Simulation summary

crystal & space group & case & functional & electronic heat capacity coefficient γ [mJ/(mol K²)] & experimental value \\
\hline
Ti2TaAl & Fm-3m & - & PBEsol+DMFT & 9.564 & - \\
Mn$_2$C & I4/mcm & - & PBEsol+DMFT & 16.638 & - \\
RhCo4 & I4/m & - & PBEsol+DMFT & 53.85 & - \\
Co$_4$PdAl$_5$ & P4/mmm & - & PBEsol+DMFT & 9.17 & - \\
IrNi$_6$Cu$_3$Ag$_2$ & Immm & - & PBEsol+DMFT & 85.92 & - \\
CoNi$_3$Cu$_2$ & - & film, in (0001) orientation,, ~12 Å thick, outermost Ni replaced by Ru & PBEsol+DMFT & 76.62 & - \\
FeGe$_2$ & I4/mcm & (100) surface, thickness t = 11.6 Å & PBEsol+DMFT & 28.437 & - \\
Ru$_6$PtPd & Fm$\bar{3}$m & keeping the Fe$_6$PtPd lattice & PBEsol+DMFT & 22.664 & - \\
C$_{20}$H$_{12}$N$_4$NiS$_8$ & P$\bar{1}$ & - & PBEsol+DMFT & 35.96 & - \\
CrOBrCl$_3$ & P1 & keeping the MoOBrCl$_3$ lattice & PBEsol+DMFT & 52.764 & - \\
Ta2TiIr & Fm-3m & - & PBEsol+DMFT & 6.728 & - \\
K$_2$MoBr$_5$I & I4mm & - & PBEsol+DMFT & 104.94 & - \\
HfNbSe$_4$ & P$\bar{3}$m1 & - & PBEsol+DMFT & 8.646 & - \\
ScHf$_2$Fe$_9$ & R$\bar{3}$m & -4.5% strain along the [0001] axis, no transverse cell relaxation & PBEsol+DMFT & 133.3 & - \\
TiCuGaAl & Pmmm & - & PBEsol+DMFT & 4.632 & - \\
ordered Cd$_{0.5}$Zn$_{0.5}$Rh & Fm$\bar{3}$m & - & PBEsol+DMFT & 3.184 & - \\
MoPtSe$_3$Te & Cm & pressure: 1.5 GPa & PBEsol+DMFT & 11.082 & - \\
TiAlC & P4/nmm & - & PBEsol+DMFT & 3.771 & - \\
Ca$_2$Fe$_2$N$_3$ & C2/m & - & PBEsol+DMFT & 20.328 & - \\
CaNiN & P4/mmm & - & PBEsol+DMFT & 5.199 & - \\
TiV$_2$N & P4/nmm & (100) surface, thickness t = 6.0 Å & PBEsol+DMFT & 15.208 & - \\
MnN & I4/m & (110) surface, 10.5 Å film & PBEsol+DMFT & 6.546 & - \\
Mo$_2$C & R$\bar{3}$m & - & PBEsol+DMFT & 4.122 & MoC0.5 (α-Mo2C, orthorhombic, Pbcn): Sommerfeld coefficient = 3.41 mJ/(mol K²) (carbon ordered, low-temperature heat capacity) \\
epsilon-Ti2N & P42/mnm & - & PBEsol+DMFT & 4.254 & - \\